Calculated properties

Crystal	Symmetry	Functional	Result
Nb₂V₃Ir	P6₃/mmc	r²SCAN	quadrupole coupling size (V) 3.37 MHz; highest NQR line (V) 0.645 MHz
ScRuAl₃	Pm-3m	r²SCAN	quadrupole coupling size (Ru) 15.6 MHz; highest NQR line (Ru) 4.67 MHz